Computed values

Within r2SCAN, CsRb₂ [P6₃/mmc] is found to have a crystallographic density D_x of 1.61 g/cm3, a formation energy with respect to competing phases of 5 meV atom⁻¹, an energy of cohesion of 0.72 eV atom⁻¹ and a N(E_F) of 0.97 per eV per atom.
As measured, unstrained MgO (magnesia, Fm-3m) has a density of 3.58 g/cm³. Within PBEsol, B1 MgO (-1.2% (001) biaxial strain) is found to have a crystallographic density D_x of 3.631 g/cm3, an avg. NN distance r_NN of 2.083 Å, a d_min(Mg–first shell) of 2.083 Å, a largest Mg–ligand distance in the first coordination shell of 2.124 Å and an ε_zz (z normal to the (001) plane) of 0.765 %.
Li₂PdSn₂ [P3̄m1] was studied in PBEsol, where its crystallographic density D_x equals 6.23 g/cm3 and its N(E_F) equals 0.30 per eV per atom.
Within PBE, Li₃Fe₂O₈ [C2] is found to have a crystallographic density D_x of 2.54 g/cm3, a formation energy with respect to competing phases of 69 meV atom⁻¹, an energy of cohesion of 4.32 eV atom⁻¹ and a N(E_F) of 0.45 per eV per atom.